DFT results

BEEF-vdW gives WIr3Co2 (C2/m) a net magnetic moment of 0.43 μB per atom.